Q: What does PET-OMat-S (machine-learned potential) give for V6NiPt3 (space group #38)?
A: The unit cell volume (20 atoms) is 274.8 Å³.

Task: estimate the HSE result for Ga2Si2O7 (space group #14).
Answer: conventional cell volume (Z = 2) 242.9 Å³

Task: estimate the r2SCAN+SOC result for Au3InBi2 (space group I4/mmm).
Answer: cell volume V 297.2 Å³ and number of atoms in the cell 12

Task: estimate the vdW-DF3-opt2 result for zinc-blende GaP (space group F-43m).
Answer: cell volume (8 atoms) 164.2 Å³

Task: estimate the GGA-PBEsol result for Cd2MgS3 (space group #186).
Answer: unit cell volume (Z = 2) 287.9 Å³

Task: estimate the GGA-PBE result for Li2CoGeO4 (space group #7).
Answer: unit-cell volume (Z = 2) 179.4 Å³

Task: estimate the HSE result for CsCuO (space group Cmcm).
Answer: cell volume (Z = 4) 324.1 Å³ and volume per atom 27.01 Å³

Q: What does r²SCAN give for LiIn3AlGeSb3 (space group Cm)?
A: The volume of the conventional unit cell is 524.2 Å³, the number of formula units Z is 2 and the volume per atom is 29.12 Å³.

Task: estimate the SevenNet-0 (machine-learned potential) result for Sr2AlNbO6 (space group Fm-3m).
Answer: unit cell volume 489.7 Å³, number of atoms in the cell 40 and volume per atom 12.24 Å³

Q: What does r²SCAN give for LaTaSbO (space group #129)?
A: The unit cell volume is 172.2 Å³, the number of formula units Z is 2 and the volume per atom is 21.52 Å³.

Task: estimate the GGA-PBEsol result for Hf2TiTaN (space group P4/mmm).
Answer: unit-cell volume (Z = 1) 80.35 Å³ and volume per atom 16.07 Å³

Task: estimate the GGA-PBEsol result for ZrMoSi2 (space group #166).
Answer: unit cell volume (hexagonal axes, 12 atoms) 203.5 Å³ and volume per atom 16.95 Å³

Task: estimate the PET-MAD-S 1.6 (machine-learned potential) result for Nb3MoRu2 (space group #65).
Answer: volume of the unit cell 194.0 Å³ and number of formula units Z 2

Task: estimate the r²SCAN result for Ba2Sr3Zn2 (space group #65).
Answer: cell volume (Z = 2) 599.5 Å³

Task: estimate the PET-OMat-S (machine-learned potential) result for Zr6PtPd (space group Pm-3).
Answer: unit cell volume 163.8 Å³, number of formula units Z 1 and volume per atom 20.48 Å³

Task: estimate the r²SCAN result for Pb2HfZrO6 (space group #107).
Answer: cell volume 287.7 Å³ and number of formula units Z 2